## Re3P4 in C2/m
r²SCAN results
root mean square displacement (RMSD) of Re along the crystallographic a axis at 298 K: 0.046 angstrom
square root of the b-axis mean-square displacement of Re at 298 K: 0.050 angstrom
rms displacement of Re along c at 298 K: 0.046 angstrom
root mean square displacement (RMSD) of P along the crystallographic a axis at 298 K: 0.061 angstrom
square root of the b-axis mean-square displacement of P at 298 K: 0.060 angstrom
rms displacement of P along c at 298 K: 0.058 angstrom

## MoPt in Pmma
r²SCAN results
root mean square displacement (RMSD) of Mo along the crystallographic a axis at 298 K: 0.053 angstrom
square root of the b-axis mean-square displacement of Mo at 298 K: 0.054 angstrom
rms displacement of Mo along c at 298 K: 0.050 angstrom
root mean square displacement (RMSD) of Pt along the crystallographic a axis at 298 K: 0.053 angstrom
square root of the b-axis mean-square displacement of Pt at 298 K: 0.050 angstrom
rms displacement of Pt along c at 298 K: 0.054 angstrom